First-principles data

monoclinic Ag2B2SSeTe2 [C2] | TPSS | conventional cell volume 330.4 Å³ | number of formula units Z 2
monoclinic Mg16P16PtSr7 [Cm] | r2SCANh | conventional cell volume 1844 Å³ | number of formula units Z 2 | volume per atom 23.05 Å³
colquiriite AlCaF6Li | r2SCAN+D4 | conventional cell volume 206.3 Å³ | number of atoms in the cell 18
cubic NZr | SevenNet-l3i5 (machine-learned potential) | conventional cell volume 98.27 Å³ | number of formula units Z 4 | volume per atom 12.28 Å³
orthorhombic Mo3Tc [Cmcm] | r²SCAN | conventional cell volume 245.0 Å³ | number of formula units Z 4
cubic InRu4Ti [F-43m] | PBEsol | conventional cell volume (Z = 4) 368.7 Å³
cubic O2V [Fm-3m] | PBE | conventional cell volume 108.1 Å³ | number of atoms in the cell 12 | volume per atom 9.008 Å³
triclinic Ba2GaLaTe5 [P-1] | r2SCAN+rVV10 | conventional cell volume (Z = 2) 660.4 Å³ | volume per atom 36.69 Å³
triclinic Ni2Rb2Se4U [P-1] | r2SCAN+rVV10 | conventional cell volume (9 atoms) 227.6 Å³
plattnerite (O2Pb) | vdW-DF2 | conventional cell volume (Z = 2) 95.16 Å³
Ag3Au3Pb2 [R3m] | PET-OMat-S (machine-learned potential) | conventional cell volume (hexagonal axes, Z = 3) 498.6 Å³
tetragonal Cu4SbSn [P4mm] | OFR2 | conventional cell volume 93.82 Å³ | number of atoms in the cell 6
cubic Xe [Fm-3m] | PET-OMat-S+D3(BJ) (machine-learned potential) | conventional cell volume 251.1 Å³ | number of atoms in the cell 4
IrPtAg2 [P4/mmm] | PBEsol | conventional cell volume (Z = 1) 62.02 Å³
orthorhombic AgAlTe2 [Pmc21] | r²SCAN | conventional cell volume (Z = 2) 245.8 Å³ | volume per atom 30.73 Å³
orthorhombic C2CuN2Tl [Immm] | r²SCAN | conventional cell volume 246.5 Å³ | number of formula units Z 2
rhombohedral Co3FeZr2 [R-3m] | EAM (force field) | conventional cell volume (hexagonal axes, Z = 3) 248.5 Å³
hexagonal CoGeNi [P63/mmc] | r²SCAN | conventional cell volume (6 atoms) 69.78 Å³
TiMnFe4Si2 [R-3m] | PBE | conventional cell volume (hexagonal axes) 268.8 Å³ | number of formula units Z 3
trigonal BNZn8 [P3m1] | r²SCAN | conventional cell volume 139.7 Å³ | number of formula units Z 1 | volume per atom 13.97 Å³
orthorhombic Au4BiIn7 [Amm2] | PBE | conventional cell volume 610.0 Å³ | number of atoms in the cell 24 | volume per atom 25.42 Å³
trigonal Cl6RbSrTl [P312] | r²SCAN | conventional cell volume 316.6 Å³ | number of atoms in the cell 9 | volume per atom 35.18 Å³
orthorhombic N2ScTi2 [Immm] | r²SCAN | conventional cell volume 123.3 Å³ | number of atoms in the cell 10
cubic Ir2LiMg [Fm-3m] | PBE | conventional cell volume 222.2 Å³ | number of atoms in the cell 16 | volume per atom 13.89 Å³